DFT results

Y4Rh3Bi8 (P-4m2), neutral Y-on-Bi antisite (site 2 of 4), 30-atom cell / r²SCAN / mean outward relaxation of the nearest neighbours around the defect: 0.033 Å / greatest distance moved by any host atom: 0.261 Å
Ca2ScPd3As4 (P-4m2), neutral Pd vacancy (8-fold site), 40-atom cell / r²SCAN / mean outward relaxation of the nearest neighbours around the defect: -0.018 Å / greatest distance moved by any host atom: 0.059 Å